Computed values

Compound & Symmetry & Theory & Remark & Result \\
\hline
Co2SeS3 & P-3m1 & r²SCAN+rVV10 & - & R at λ = 450 nm 48 %; R at λ = 550 nm 49 %; R at λ = 633 nm 49 %; R at λ = 650 nm 48 % \\
ytterbium(II) iodide & P-3m1 & r²SCAN + spin-orbit coupling & The undoped crystal's own electrons and holes change the coefficient by 10 μV/K or more up to 10¹⁹ per cm³ at 300 K, up to 10²¹ at 600 K and up to 10²¹ at 900 K, and the second set's often at heavier doping and lower temperature too. Those values, of which some even have their sign reversed, hang on the gap, and on giving electrons and holes the same relaxation time. r2SCAN usually makes a gap too narrow. HSE06 gives these bands a gap of 2.43 eV; The holes are so heavy that they may hop rather than move in bands, which the calculation assumes & a-axis electrical conductivity per relaxation time σ/τ of the undoped material at room temperature 0.031 ×10¹⁸ per Ω m s; a-axis electrical conductivity per relaxation time σ/τ of the undoped material at 600 K 3.1 ×10¹⁸ per Ω m s; a-axis electrical conductivity per relaxation time σ/τ of the undoped material at 900 K 15 ×10¹⁸ per Ω m s; conductivity-to-relaxation-time ratio (undoped, c direction, 300 K) 0.0052 ×10¹⁸ per Ω m s; conductivity-to-relaxation-time ratio (undoped, c direction, 600 K) 0.42 ×10¹⁸ per Ω m s; conductivity-to-relaxation-time ratio (undoped, c direction, 900 K) 1.5 ×10¹⁸ per Ω m s \\
Pr2Co15Al2 & R-3m & DFT-r2SCAN & 4f moments left out & largest atomic magnetic moment 1.84 μ_B; magnetization 1.09 T; Fermi-level spin polarization magnitude 47 %; energy by which FM order is favored over the best competing order 116 meV per magnetic atom \\
Zr2Ti3Si4 & P21/c & DFT-PBEsol & without LO-TO splitting & highest Γ-point phonon frequency 450 cm^-1 \\
Rb8Ru3O8 & C2/m & r²SCAN+rVV10 & - & unscreened plasma frequency 0.34 eV; root-mean-square Fermi velocity 0.41 ×10⁵ m/s; ρ0λ product 188 ×10⁻¹⁶ Ω m²; minimum unscreened plasma frequency 0.17 eV; largest intraband plasma frequency 0.52 eV; figure of merit ρλ along the optimal transport axis 83.8 ×10⁻¹⁶ Ω m² \\
Sr2Bi2O2Se3 & C2/m & r²SCAN+rVV10 & - & B0 47 GPa \\
YCu2Se3 & C2/m & DFT-r2SCAN & - & dip position in the reflection spectrum 660 nm; reflectivity at the dip wavelength 16 % \\
Al0.0625Ga0.9375As0.5Sb0.5/In0.875Al0.125As on InP(001) & - & HSE06 + spin-orbit coupling & - & conduction-band edge of In0.875Al0.125As above that of Al0.0625Ga0.9375As0.5Sb0.5 -0.539 eV; valence-band edge of Al0.0625Ga0.9375As0.5Sb0.5 above that of In0.875Al0.125As 0.315 eV; calculated energy gap of Al0.0625Ga0.9375As0.5Sb0.5 0.824 eV; calculated energy gap of In0.875Al0.125As 0.600 eV \\